{"formula": "rhombohedral Mn₄Fe₈GeSi₃", "sg": "R3̄m, No. 166", "xc": "DFT-r2SCAN", "number of 4p electrons per germanium atom in filled states": 3.2, "occupied Ge 4p band centre relative to E_F [eV]": -4.67, "number of 3p electrons per silicon atom in filled states": 3.2, "occupied Si 3p band centre relative to E_F [eV]": -4.64}
{"formula": "hexagonal HfNiGa(112̄0) slab", "sg": "P6̄2m, No. 189", "case": "outermost layer 2 Ga, subsurface 3 Ni and, on the other side, outermost layer Ga, subsurface 2 Hf", "xc": "DFT-r2SCAN", "averaged surface energy E_surf [J m⁻²]": 2.22, "mean direction-averaged surface stress (tensile positive) [N/m]": 2.2}
{"formula": "monoclinic TiGeSi", "sg": "C2/c, No. 15", "xc": "DFT-r2SCAN", "number of 3d electrons per titanium atom in filled states": 3.1, "occupied Ti 3d band centre relative to E_F [eV]": -1.81, "number of 4s electrons per germanium atom in filled states": 1.4, "occupied Ge 4s band centre relative to E_F [eV]": -8.64, "number of 4p electrons per germanium atom in filled states": 2.8, "occupied Ge 4p band centre relative to E_F [eV]": -3.96}
{"formula": "tetragonal CuHg₂GaS₄", "sg": "I4̄, No. 82", "case": "positive charge carriers (holes)", "xc": "r2SCAN + SOC", "remark": "The undoped crystal's own electrons and holes change the coefficient by 10 μV/K or more up to 10¹⁸ per cm³ at 300 K, up to 10²⁰ at 600 K and up to 10²⁰ at 900 K, and the second set's often at heavier doping and lower temperature too. Those values, of which some even have their sign reversed, hang on the gap, and on giving electrons and holes the same relaxation time. r2SCAN usually makes a gap too narrow. HSE06 gives these bands a gap of 0.97 eV", "maximum power factor divided by relaxation time at 300 K [×10¹⁰ W/(m K² s)]": 16, "maximum power factor divided by relaxation time at 600 K [×10¹⁰ W/(m K² s)]": 40, "maximum power factor divided by relaxation time at 900 K [×10¹⁰ W/(m K² s)]": 55}
{"formula": "monoclinic Au₆GaGe₂", "sg": "C2/m, No. 12", "xc": "DFT-r2SCAN", "main component V_zz of the EFG tensor at Ga [×10²¹ V/m²]": -4.57, "Ga-site field-gradient asymmetry parameter": 0.11, "magnitude of the Ga quadrupole coupling constant [MHz]": 18.9, "highest zero-field quadrupole resonance frequency of the Ga nuclei [MHz]": 9.47, "main component V_zz of the EFG tensor at Ge [×10²¹ V/m²]": -1.19}
{"formula": "AsSeCl", "sg": "C2/m", "case": "sheet, 3 layers", "xc": "PBEsol+D3", "energy of cleavage [J m⁻²]": 0.40}
{"formula": "orthorhombic strontium trisulfide (SrS₃)", "sg": "Aea2, No. 41", "case": "(010) facet, slab thickness = 16.1 Å", "xc": "DFT-r2SCAN", "surface energy γ [J m⁻²]": 0.32}
{"formula": "TiRh2Ge", "sg": "I4/mmm", "xc": "WC", "density of states within about 0.4 eV of the Fermi energy [states/eV per atom]": 0.523}